Computed values

We ran r2SCAN on Rb2BaPu3O12 in R-3m, #166 and found that its average volume per atom is 17.7 Å^3/atom.
When HfCo4Ru in F-43m, #216 is calculated with r2SCAN, the DOS at the Fermi level (SOC included) is 1.00 per eV per atom and the atomisation energy per atom including spin-orbit effects is 5.30 eV per atom.
We ran the study of a defect (r2SCAN+rVV10, against HSE06's band edges) on a Cu substitutional on Sb in BiSb7Te12 in C2/m, #12 and found that its mid-gap defect formation energy in the most favourable chemical-potential limit is -0.14 eV.
When Mg4HgPbSe4Te2 in Cm, #8 (+1.5% equibiaxial strain in (010)) is calculated with rSCAN, the calculated band gap is 1.29 eV.
When NdPaC2 in R-3m, #166 is calculated with HSE06, the crystallographic density Dx is 9.35 g cm⁻³.
When PdPt4 in Immm, #71 is calculated with PBEsol, the average volume per atom is 14.9 Å^3/atom.
When Zr6WTe2 in P-62m is calculated with r2SCAN, the enthalpy of formation is -0.45 eV per atom.
We ran r2SCAN with hybrid band edges on a film of a-Mg0.6Ta0.4O1.6 on 4H-SiC (remark: a learned potential made the glass) and found that its ΔEv (barrier for holes from 4H-SiC into Mg0.6Ta0.4O1.6) is 2.572 eV.
When SrMnIrP2 in I-4m2, #119 is calculated with MACE-MPA-0 (machine-learned potential), the stiffness matrix element C44 is 26.94 GPa, the VRH Poisson's ratio is 0.284, the aggregate compressional wave velocity VP is 4.007 km/s, the transverse acoustic velocity vT in polycrystalline form is 2.200 km/s and the elastic Debye temperature θD is 277.9 K.
When NiPtIrO6 in P-31c, #163 is calculated with r2SCAN+U (remark: may be too low, without LO-TO splitting), the high-frequency edge of the phonon DOS is 662 cm⁻¹.
When V2O2BrCl in Pmm2, #25 is calculated with r2SCAN+U+rVV10, the E_exf per unit area is 15.3 meV/Å², the E_exfoliation is 32 meV atom⁻¹, the vacuum level shift ΔE_vac across the layer is 0.29 eV and the layer thickness between outermost atomic planes is 5.38 Å.
We ran r2SCAN+D3(BJ) on a 2D slab of V2O5 (vanadia) in C2/m, #12 (layer number N = 1) and found that its cleaving energy is 0.50 J/m².
We ran r2SCAN+rVV10 on KCeAgS3 in Cmcm and found that its EFG tensor eigenvalue Vzz for Ce is -7.66 ×10²¹ V/m² and its asymmetry parameter of the electric field gradient at Ce is 0.99.
We ran r2SCAN+rVV10 on K2Na2HgAs2 in R-3m, #166 and found that its electron effective mass mn* (density of states) is 0.27 m0, its NC (300 K) is 3.4e+18 cm^-3, its spacing of the two lowest CBs is 2.00 eV, its effective mass of a hole (m*h) is 3.3 m0, its m*_DOS,h is 5.6 m0 and its valence band effective density of states Nv at 300 K is 3.4e+20 cm^-3.
We ran r2SCAN on La2O2(SeO4) in C2/c, #15 and found that its electron effective mass mn* (density of states) is 0.72 m0, its NC (300 K) is 1.5e+19 cm^-3, its spacing of the two lowest CBs is 0.85 eV, its effective mass of a hole (m*h) is 3.6 m0, its m*_DOS,h is 13 m0 and its valence band effective density of states Nv at 300 K is 1.2e+21 cm^-3.
We ran r2SCAN+U on Mg30ZnMnO32 in P4/mmm, #123 and found that its average volume per atom is 9.4 Å^3/atom.